First-principles data

We ran r²SCAN+rVV10 on AuSe3 (space group Pnma) and found that its energy above hull is 127 meV/atom, its cohesive energy is 2.90 eV/atom, its states at Fermi level is 0.43 per eV per atom, its unenhanced Sommerfeld coefficient is 4.00 mJ/(mol K²), its density is 6.68 g/cm³ and its formation energy with spin-orbit coupling is 0.085 eV/atom. When Ta2N (space group P-31m) is calculated with r²SCAN, harmonic, at constant volume, the harmonic heat capacity at 298 K by r2SCAN is 60.9 J/(mol K). In experiments on Ta2N (P63/mmc), the heat capacity is 67.8 J/(mol K) (300 K, bulk material). We ran r²SCAN, harmonic, at constant volume on Ag2BeSiS4 (space group I-4) and found that its harmonic heat capacity at 298 K by r2SCAN is 169.6 J/(mol K). We ran r²SCAN, quasi-harmonic to first order, at constant pressure, with the electrons' part, if any on Ba4Sc3TcO12 (space group Im-3m) and found that its heat capacity at constant pressure at 300 K by r2SCAN is 414 J/(mol K). We ran r²SCAN on Dy3ReO7 (space group C2221) and found that its isochoric heat capacity (50 K) is 42 J/(mol K), its isochoric heat capacity (100 K) is 99 J/(mol K), its isochoric heat capacity (200 K) is 177 J/(mol K), its isochoric heat capacity (298 K) is 217 J/(mol K), its isochoric heat capacity (600 K) is 256 J/(mol K) and its isochoric heat capacity (1000 K) is 267 J/(mol K). We ran r²SCAN on Cu5Au (space group P-62m) and found that its energy above hull is 28 meV/atom, its cohesive energy is 3.82 eV/atom, its states at Fermi level is 0.32 per eV per atom, its unenhanced Sommerfeld coefficient is 4.44 mJ/(mol K²), its density is 11.34 g/cm³ and its formation energy with spin-orbit coupling is -0.008 eV/atom. When BaSrMgAg (space group F-43m) is calculated with r²SCAN, the energy above hull is 107 meV/atom, the cohesive energy is 2.18 eV/atom, the states at Fermi level is 0.91 per eV per atom, the unenhanced Sommerfeld coefficient is 8.60 mJ/(mol K²) and the density is 4.18 g/cm³. We ran r²SCAN+rVV10 on SrCaMgSbAs (space group Cmc21) and found that its vibrational entropy (50 K) is 22.5 J/(mol K), its vibrational entropy (100 K) is 68.0 J/(mol K), its vibrational entropy (200 K) is 137.5 J/(mol K), its vibrational entropy (298 K) is 183.5 J/(mol K), its vibrational entropy (600 K) is 268.5 J/(mol K) and its vibrational entropy (1000 K) is 331.5 J/(mol K). We ran PBEsol+DMFT at 600 K with a fixed double counting on Ni2Al2Si (space group P-3m1) (double counting: fixed, bands: pbesol, kelvin: 600) and found that its magnetic ions' share of the states at the poorer edge of the gap by DMFT, taken as 0 if there is no gap or a wide band sets it is 0.00 % and its electronic heat capacity coefficient by DMFT is 3.0 mJ/(mol K²). When Ba2In3Ge (space group Cm) is calculated with r²SCAN, the energy above hull is 70 meV/atom, the cohesive energy is 3.10 eV/atom, the states at Fermi level is 0.39 per eV per atom, the unenhanced Sommerfeld coefficient is 5.46 mJ/(mol K²) and the density is 6.04 g/cm³. We ran r²SCAN on Cu2NiGaS4 (space group I-42m) and found that its energy above hull is 27 meV/atom, its cohesive energy is 3.92 eV/atom, its states at Fermi level is 0.37 per eV per atom, its unenhanced Sommerfeld coefficient is 6.96 mJ/(mol K²) and its density is 4.46 g/cm³. We ran PBEsol+DMFT on V3Fe4 (space group I4/mmm) (+1% (001) biaxial strain) and found that its electronic heat capacity coefficient γ is 114.03 mJ/(mol K²). We ran PBEsol+DMFT on HfVSb (space group I4/mmm) (+0.5% (110) biaxial strain) and found that its electronic heat capacity coefficient γ is 4.257 mJ/(mol K²). When CsTbS2 (space group R-3m) is calculated with r²SCAN+rVV10, the vibrational entropy (50 K) is 23.2 J/(mol K), the vibrational entropy (100 K) is 58.8 J/(mol K), the vibrational entropy (200 K) is 113.6 J/(mol K), the vibrational entropy (298 K) is 150.4 J/(mol K), the vibrational entropy (600 K) is 218.0 J/(mol K) and the vibrational entropy (1000 K) is 268.4 J/(mol K). We ran r²SCAN+rVV10 on SrCuVTe3 (space group P21/m) and found that its energy above hull is 69 meV/atom, its cohesive energy is 3.97 eV/atom, its states at Fermi level is 0.47 per eV per atom, its unenhanced Sommerfeld coefficient is 6.66 mJ/(mol K²), its density is 6.06 g/cm³ and its formation energy with spin-orbit coupling is -0.879 eV/atom. When V3GaN (space group Cmcm) is calculated with r²SCAN, the isochoric heat capacity (50 K) is 14.0 J/(mol K), the isochoric heat capacity (100 K) is 47.5 J/(mol K), the isochoric heat capacity (200 K) is 86.5 J/(mol K), the isochoric heat capacity (298 K) is 103.0 J/(mol K), the isochoric heat capacity (600 K) is 118.0 J/(mol K) and the isochoric heat capacity (1000 K) is 122.5 J/(mol K). We ran r²SCAN+U on CeU4O10 (space group R-3m) and found that its energy above hull is 13 meV/atom, its states at Fermi level is 0.43 per eV per atom, its unenhanced Sommerfeld coefficient is 15.3 mJ/(mol K²), its density is 10.14 g/cm³ and its states at Fermi level with spin-orbit coupling is 0.44 per eV per atom. When Y4Ag3Au (space group P4/mmm) is calculated with r²SCAN, the energy above hull is 6 meV/atom, the cohesive energy is 4.04 eV/atom, the states at Fermi level is 0.54 per eV per atom, the unenhanced Sommerfeld coefficient is 10.24 mJ/(mol K²), the density is 7.70 g/cm³ and the formation energy with spin-orbit coupling is -0.484 eV/atom. We ran r²SCAN+rVV10 on BiP (space group C2/m) and found that its energy above hull is 53 meV/atom, its cohesive energy is 2.99 eV/atom, its states at Fermi level is 0.13 per eV per atom, its unenhanced Sommerfeld coefficient is 0.60 mJ/(mol K²), its density is 7.36 g/cm³ and its formation energy with spin-orbit coupling is 0.074 eV/atom. When CaLa4Ga5 (space group P4/mmm) is calculated with r²SCAN, the energy above hull is 90 meV/atom, the cohesive energy is 3.79 eV/atom, the states at Fermi level is 0.50 per eV per atom, the unenhanced Sommerfeld coefficient is 11.8 mJ/(mol K²) and the density is 5.95 g/cm³. We ran PBEsol+DMFT on chalcopyrite CuFeS2 (remark: not the ground state) and found that its electronic heat capacity coefficient γ is 16.920 mJ/(mol K²). We ran r²SCAN on Fe2Ga (space group P-62m) and found that its energy above hull is 69 meV/atom, its cohesive energy is 4.11 eV/atom, its states at Fermi level is 0.34 per eV per atom, its unenhanced Sommerfeld coefficient is 2.43 mJ/(mol K²) and its density is 7.99 g/cm³. We ran r²SCAN on Lu2Co2Pb (space group Cmmm) and found that its energy above hull is 24 meV/atom, its cohesive energy is 4.53 eV/atom, its states at Fermi level is 0.26 per eV per atom, its unenhanced Sommerfeld coefficient is 3.00 mJ/(mol K²), its density is 11.11 g/cm³ and its formation energy with spin-orbit coupling is -0.357 eV/atom. We ran r²SCAN+rVV10 on CsBa2SnS4 (space group Cmcm) and found that its energy above hull is 69 meV/atom, its cohesive energy is 4.29 eV/atom, its states at Fermi level is 0.05 per eV per atom, its unenhanced Sommerfeld coefficient is 0.96 mJ/(mol K²), its density is 4.01 g/cm³ and its formation energy with spin-orbit coupling is -1.666 eV/atom. We ran r²SCAN on MgInGa6 (space group P4/mmm) and found that its energy above hull is 119 meV/atom, its cohesive energy is 2.58 eV/atom, its states at Fermi level is 0.36 per eV per atom, its unenhanced Sommerfeld coefficient is 6.80 mJ/(mol K²) and its density is 6.09 g/cm³. We ran r²SCAN+rVV10 on Cd2TeS (space group I-42d) and found that its isochoric heat capacity (50 K) is 44.0 J/(mol K), its isochoric heat capacity (100 K) is 71.2 J/(mol K), its isochoric heat capacity (200 K) is 90.0 J/(mol K), its isochoric heat capacity (298 K) is 95.2 J/(mol K), its isochoric heat capacity (600 K) is 98.4 J/(mol K) and its isochoric heat capacity (1000 K) is 99.2 J/(mol K). We ran r²SCAN on AuIn (space group Cmcm) and found that its energy above hull is 7 meV/atom, its cohesive energy is 3.18 eV/atom, its states at Fermi level is 0.29 per eV per atom, its unenhanced Sommerfeld coefficient is 1.36 mJ/(mol K²), its density is 12.28 g/cm³ and its formation energy with spin-orbit coupling is -0.278 eV/atom. In the lab, AuIn (phase not stated) shows a formation enthalpy of -10.8 kcal/mol (298.15 K). We ran r²SCAN on Sc3Rh2Ag (space group P4/mmm) and found that its energy above hull is 4 meV/atom, its cohesive energy is 5.11 eV/atom, its states at Fermi level is 0.48 per eV per atom, its unenhanced Sommerfeld coefficient is 6.72 mJ/(mol K²) and its density is 7.02 g/cm³. We ran r²SCAN on YNi2B2C (space group I4/mmm) and found that its isochoric heat capacity (50 K) is 15.0 J/(mol K), its isochoric heat capacity (100 K) is 47.4 J/(mol K), its isochoric heat capacity (200 K) is 91.2 J/(mol K), its isochoric heat capacity (298 K) is 112.8 J/(mol K), its isochoric heat capacity (600 K) is 136.2 J/(mol K) and its isochoric heat capacity (1000 K) is 144.6 J/(mol K). When Ba2MgMoO6 (space group Fm-3m) is calculated with r²SCAN, the vibrational entropy (50 K) is 15 J/(mol K), the vibrational entropy (100 K) is 56 J/(mol K), the vibrational entropy (200 K) is 144 J/(mol K), the vibrational entropy (298 K) is 216 J/(mol K), the vibrational entropy (600 K) is 370 J/(mol K) and the vibrational entropy (1000 K) is 492 J/(mol K). We ran r²SCAN on YCuZn (space group Pnma) and found that its energy above hull is 1 meV/atom, its cohesive energy is 3.51 eV/atom, its states at Fermi level is 0.63 per eV per atom, its unenhanced Sommerfeld coefficient is 4.47 mJ/(mol K²) and its density is 6.50 g/cm³. When ScAgAu2Ga2 (space group P-3m1) is calculated with r²SCAN, the energy above hull is 31 meV/atom, the cohesive energy is 3.70 eV/atom, the states at Fermi level is 0.49 per eV per atom, the unenhanced Sommerfeld coefficient is 6.96 mJ/(mol K²), the density is 10.74 g/cm³ and the formation energy with spin-orbit coupling is -0.476 eV/atom.